First-principles data

[r2SCAN+rVV10] InAlSb2 [P-4m2]: net magnetic moment = 0.00 μB/formula unit
[r2SCAN+rVV10] Cd₄S₃Cl₂ [I-4m2]: net magnetic moment = 0.00 μB/formula unit
[r2SCAN+rVV10] BaTiN2 [P4/nmm]: net magnetic moment = 0.00 μB/formula unit
[PBEsol+SOC] gadolinium disilicate (Gd₂Si₂O₇) [P2₁/c] (remark: other calculations of this phase find no net moment): net magnetic moment = 13.91 μB/formula unit
[r²SCAN] CoAl₂ [Fd-3m]: net magnetic moment = 0.00 μB/formula unit
[r²SCAN] Hf₃NbFe₄ [P4/mmm]: net magnetic moment = 0.00 μB/formula unit
[HSE] TmAgW₂O₈ [P2/c] (remark: 4f moments left out): net magnetic moment = 0.00 μB/formula unit
[GGA-PBE] CsCl-type iron rhodium: net magnetic moment = 4.23 μB/formula unit
[r2SCAN+rVV10] Y₃Mn₄ZnGa [C2/m]: net magnetic moment = 0.40 μB/formula unit
[r²SCAN] Nb₅Ni₆Sn₆ [Cm]: net magnetic moment = 0.00 μB/formula unit
[r²SCAN] Fe₅Co₄Ge [C2/m]: net magnetic moment = 20.6 μB/formula unit
[r²SCAN] Ta₅CN₄ [P-6m2]: net magnetic moment = 0.00 μB/formula unit